[DFT (r2SCAN)] HfMnAs2 [P3m1]: heat of formation = -0.69 eV atom⁻¹